DFT results

Task: estimate the DFT (r2SCAN) result for Ga₄NiY in Cmcm.
Answer: G-modulus 52.5 GPa, Young's modulus E 134 GPa, Poisson ratio (ν) 0.27, ρ 7.02 g/cm³, bulk modulus B 97.7 GPa and A^U 0.25

Task: estimate the rVV10 result for a 2D form of SbS₂ in C2/m (layer count 1).
Answer: cleavage energy 0.6 J m-2

Q: What does DFT (r2SCAN) give for Mg₂Sr in Fd3̄m?
A: The intraband plasma frequency is 4.43 eV, the Fermi velocity vF (rms) is 5.34 ×10⁵ m/s and the product of resistivity and mean free path is 15.3 ×10⁻¹⁶ Ω m².

Task: estimate the r2SCAN+rVV10 result for RbAg3Te2 in C2/m.
Answer: ρ 6.55 g/cm³, decomposition energy ΔEd (compound minus competing phases) -19 meV/atom and atomization energy per atom 3.01 eV/atom

Task: estimate the vdW-DF3-opt1 result for ZrPtGe2 in P4/nmm (on the lattice of ZrCoGe2).
Answer: density of states within about 0.2 eV of the Fermi energy 0.409 states/eV per atom

Q: What does r2SCAN+rVV10 give for CoAl(110) on a B-ended aluminium diboride-structured ScB₂(0001) substrate?
A: The W_sep is 4.78 J m-2, the W_adh (upper limit 2 × metal surface energy) is 4.78 J m-2, the Young contact angle θY is 38 deg and the film–substrate separation is 1.82 Å.

Q: What does DFT (r2SCAN) give for ordered Mg₁.₅Hg₀.₅Pt in P4/mmm?
A: The D(EF) is 0.26 per eV per atom.

Q: What does r2SCAN with spin–orbit coupling give for electrons in YSiF7 in P21 (remark: The electrons are so heavy that they may hop rather than move in bands, which the calculation assumes)?
A: The (PF/τ)_max (300 K) is 6.3 ×10¹⁰ W/(m K² s), the (PF/τ)_max (600 K) is 7.3 ×10¹⁰ W/(m K² s) and the (PF/τ)_max (900 K) is 6.3 ×10¹⁰ W/(m K² s).

Task: estimate the r2SCAN+rVV10 result for BiCsGeS₄(001) surface in P2₁/c (outermost layer Cs, subsurface S, from the bulk band edges).
Answer: surface ionization energy 4.0 eV

Q: What does DFT (r2SCAN) give for InLaPO in R3̄m (remark: without LO-TO splitting)?
A: The highest phonon wavenumber at q = 0 (without LO–TO splitting) is 423 cm^-1.

Q: What does r2SCAN with HSE06 band edges give for a Vac_Ge center in Cd₂GeP₄ in Pnma (remark: further charges may be stable)?
A: The (2+/0) defect level above the top of the valence band is 0.30 eV, the (2+/0) defect level below the bottom of the conduction band is 0.97 eV, the (0/1-) defect level above the top of the valence band is 1.10 eV, the (0/1-) defect level below the bottom of the conduction band is 0.16 eV, the (1-/2-) defect level above the top of the valence band is 1.24 eV and the (1-/2-) defect level below the bottom of the conduction band is 0.03 eV.

Q: What does DFT (PBEsol) give for GaLu₂ in I4/mmm?
A: The Debye temperature derived from elastic moduli is 245.1 K.

Task: estimate the DFT (PBEsol) result for MgCN2 in Pnma.
Answer: ΔE relative to P63/mmc 26.85 meV/atom

Task: estimate the HISS result for CsMnBr3 in P63/mmc (+2% biaxial strain in the (0001) plane) (remark: not the ground state).
Answer: calculated E_gap 4.5 eV

Q: What does DFT (r2SCAN) give for AlZn₃Ag₂ in C2/m?
A: The D(EF) is 0.28 per eV per atom.

Q: What does G0W0 with spin-orbit coupling give for PbSn3O8 in C222?
A: The calculated E_gap is 2.8 eV.

Q: What does r2SCAN+rVV10 with HSE06 band edges give for Sc vacancy in AgScP2Se6 in P-31c (in the growth that favours it most) (remark: further charges may be stable)?
A: The formation energy at the VBM for charge state -2 is 2.99 eV and the formation energy at the VBM for charge state -3 is 4.54 eV.

Q: What does r2SCAN+rVV10 give for MgAu4Bi5 in C2/m?
A: The electric field gradient Vzz at Mg is 1.16 ×10²¹ V/m², the (Vxx − Vyy)/Vzz at the Mg site is 0.64, the Mg quadrupolar coupling constant CQ (absolute value) is 5.56 MHz and the max. NQR freq. (Mg) is 1.56 MHz.

Task: estimate the PBE0 result for chalcopyrite AgGaS2 in I-42d.
Answer: calculated minimum vertical gap between the valence and conduction bands 2.90 eV, ρ 4.62 g/cm³ and decomposition energy ΔEd (compound minus competing phases) -91 meV/atom
Experiment gives it a band gap of 2.67 eV and a density of 4.72 g/cm³ (chalcopyrite, X-ray).

Task: estimate the r2SCAN+rVV10 result for IrI₂F₂ in Cmmm.
Answer: formation energy per atom -1.0 eV/atom

Q: What does r2SCAN+U give for NiGe₂O₅ in Pmn2₁?
A: The calculated minimum vertical gap between the valence and conduction bands is 2.53 eV.

Q: What does DFT (r2SCAN) give for Mn₂Ba₂OSe₂F₂ in I4/mmm?
A: The pressure coefficient of the highest-frequency mode is 9.9 cm-1/GPa, the mode Grüneisen parameter γ(ω_max) is 1.72, the lowest Grüneisen parameter among modes from 50 cm-1 upward is 0.11 and the K is 62 GPa.

Task: estimate the r2SCAN with HSE06 band edges result for a Vac_O center in ordered Ba₀.₅Ca₀.₅O in Pnma (4c site (0.16, 0.25, 0.75), most favorable growth conditions for this defect) (remark: further charges may be stable).
Answer: E_form (EF at midgap) -0.57 eV

Q: What does BLYP give for RhOsLa₂Si₄ in Amm2 (+2% strain applied along the [100] axis)?
A: The density of states within about 0.2 eV of the Fermi energy is 0.454 states/eV per atom.

Q: What does DFT (r2SCAN) give for the (100) surface of HoIr2 in Fd-3m (ending in half a plane of Ho over 2 Ir)?
A: The vacuum work function is 3.9 eV.

Q: What does r2SCAN+rVV10 give for K2Hg3Ge2S8 in Aea2?
A: The electron DOS effective mass is 0.42 m_0, the NC (300 K) is 6.8e+18 per cm³, the energy difference between the first and second conduction bands is 0.45 eV, the hole mass is 0.86 m_0, the hole DOS mass mdh is 0.81 m_0 and the effective DOS Nv (T = 300 K) is 1.8e+19 per cm³.

Q: What does DFT (r2SCAN) give for Nb₃RuS₆ in P6₃22?
A: The Weiss temperature θW is 9.4 K.

Task: estimate the HSE06 with spin–orbit coupling result for conduction-band electrons in AlGaSe₃ in Cc.
Answer: (PF/τ)_max (300 K) 7.1 ×10¹⁰ W/(m K² s), (PF/τ)_max (600 K) 22 ×10¹⁰ W/(m K² s) and (PF/τ)_max (900 K) 39 ×10¹⁰ W/(m K² s)

Task: estimate the r2SCAN+rVV10 result for ReAg₂Cl₆ in R3̄.
Answer: closest Re–Cl contact distance 2.36 Å and closest Ag–Cl contact distance 2.56 Å

Task: estimate the r2SCAN with HSE06 band edges result for a NiSi₂ contact on c-BN(001) (remark: this method failed its lab check).
Answer: barrier height ΦBn 3.12 eV and barrier height ΦBp 2.66 eV

Q: What does DFT (r2SCAN) give for Mo₅V₂ in C2/m?
A: The interband contribution to ε2 at 0.5 eV is 40, the interband contribution to ε2 at 0.75 eV is 34, the interband contribution to ε2 at 1 eV is 40, the interband contribution to ε2 at 1.25 eV is 39, the interband contribution to ε2 at 1.5 eV is 33 and the interband contribution to ε2 at 2 eV is 28.

Q: What does HISS give for Cr₂N in P4₂/mnm (remark: doubtful: it includes the strain energy of another functional's geometry)?
A: The ΔE relative to P3̄1m is 82.61 meV/atom.